Simulation summary

compound & space group & theory & result \\
\hline
CdCl$_{2}$ & R-3m, #166 & rev-vdW-DF2 & volume of the conventional unit cell (hexagonal axes) 225.2 Å³; number of formula units Z 3 \\
Sr$_{2}$Ag$_{8}$ZnHg & P-6m2, #187 & BLYP & unit cell volume 289.9 Å³; number of atoms in the cell 12 \\
NaTlCdS$_{2}$ & C2/m, #12 & PBEsol & unit cell volume 501.8 Å³; number of formula units Z 4 \\
HfZr3Ni4Au2 & Amm2 & PBEsol & volume of the conventional unit cell 315.7 Å³; number of formula units Z 2 \\
Pt$_{2}$InS$_{3}$ & P-3m1, #164 & r2SCAN & cell volume V 234.0 Å³; number of formula units Z 2 \\
Ag2CdSiSSe3 & Cm & MACE-MPA-0 (machine-learned potential) & unit cell volume (16 atoms) 412.1 Å³ \\
Au$_{3}$In$_{4}$ & I4/mmm, #139 & PBEsol & cell volume V (Z = 2) 293.1 Å³ \\
Cu2GeO4 & P4/nmm & r²SCAN+U & cell volume (Z = 2) 173.5 Å³ \\
MgFeB4 & Pbam & r2SCAN & unit cell volume 203.3 Å³; number of formula units Z 4 \\
SnPb & I-4m2 & PBEsol & unit-cell volume 116.7 Å³; number of atoms in the cell 4; volume per atom 29.18 Å³ \\
Al$_{4}$SnGeTe$_{2}$ & I-4, #82 & PBEsol & volume of the conventional unit cell 452.4 Å³; number of atoms in the cell 16 \\
BaSrZnP₂ & Cmc2₁ & PBEsol & unit cell volume 517.0 Å³; number of formula units Z 4 \\
TiWAl & I4mm, #107 & r²SCAN+SOC & unit cell volume (Z = 2) 94.79 Å³ \\
cubic Laves phase LaAl$_{2}$ & - & RPBE & unit cell volume (24 atoms) 553.9 Å³ \\
Ti$_{2}$RuO$_{5}$ & Pmn2$_{1}$, #31 & r²SCAN+U & unit cell volume (Z = 10) 852.0 Å³; volume per atom 10.65 Å³ \\
Ti3Fe3Ir3In2Ga & Imm2 & MACE-MPA-0 (machine-learned potential) & conventional cell volume 355.0 Å³; number of formula units Z 2 \\
Pd3Tl & Pm-3m & r2SCAN & unit cell volume (4 atoms) 66.24 Å³; volume per atom 16.56 Å³ \\
HgZn$_{2}$S$_{3}$ & P3m1, #156 & PBEsol & unit cell volume (Z = 1) 127.0 Å³ \\
Ti$_{5}$Be$_{2}$B$_{8}$ & P2/m, #10 & r2SCAN & volume of the unit cell (Z = 1) 134.2 Å³ \\
LaAgZn$_{2}$Si & Imm2, #44 & PET-OMAD-S (machine-learned potential) & unit-cell volume 188.5 Å³; number of atoms in the cell 10 \\
In$_{3}$SbS$_{2}$ & Immm, #71 & r2SCAN & volume of the conventional unit cell (12 atoms) 294.1 Å³ \\
Ca$_{4}$PSe$_{2}$Cl & I4/mmm, #139 & SCAN+rVV10 & unit cell volume (16 atoms) 405.2 Å³ \\
Hf3ZrO8 & C2/m & HSE06 & unit cell volume 303.0 Å³; number of atoms in the cell 24; volume per atom 12.62 Å³ \\
ZnSn$_{2}$TeO$_{8}$ & C2/m, #12 & r2SCAN & volume of the unit cell (24 atoms) 280.6 Å³ \\
CaCuO$_{2}$ & Cmmm, #65 & HSE12s+SOC & unit cell volume (Z = 2) 92.64 Å³ \\
ScRhPd$_{4}$H$_{4}$ & Cmmm, #65 & r2SCAN & cell volume 203.8 Å³; number of atoms in the cell 20; volume per atom 10.19 Å³ \\
Cd$_{2}$Hg$_{3}$Te$_{5}$ & R3m, #160 & PBEsol & unit cell volume (hexagonal axes) 1031 Å³; number of atoms in the cell 30 \\
PtTi$_{2}$O$_{6}$ & Pnnm, #58 & r2SCAN & volume of the conventional unit cell 190.6 Å³; number of atoms in the cell 18; volume per atom 10.59 Å³ \\
InI & Cmcm, #63 & MACE-MPA-0 (machine-learned potential) & volume of the unit cell (Z = 4) 320.4 Å³ \\
CsRbWMo2Tc3Sb3Se3 & P21/m & r²SCAN+rVV10 & unit cell volume 733.9 Å³; number of formula units Z 2 \\
HfTiSi$_{4}$C$_{6}$ & Cm, #8 & PBEsol & conventional cell volume 277.6 Å³; number of atoms in the cell 24; volume per atom 11.57 Å³ \\
RbTlSbF5 & Cmcm & r2SCAN & volume of the unit cell (32 atoms) 598.1 Å³ \\